Computed values

At the r²SCAN+rVV10 level, C7H8MnN4O3 in P-1 shows an in-plane hole effective mass of 5.6 m0, a valence-band density-of-states effective mass of 6.6 m0, an effective density of states for holes at T = 300 K of 4.3e+20 cm⁻³, a valence-band separation Ev1 − Ev2 within the VBM spin channel of 0.39 eV and a ΔE to VB top of opposite spin of 0.01 eV.
At the r²SCAN+rVV10 level, C6H10Cl2CuN14 in P21/c shows an in-plane hole effective mass of 1.1 m0, a valence-band density-of-states effective mass of 1.3 m0, an effective density of states for holes at T = 300 K of 3.8e+19 cm⁻³, a valence-band separation Ev1 − Ev2 within the VBM spin channel of 0.30 eV and a ΔE to VB top of opposite spin of 0.33 eV.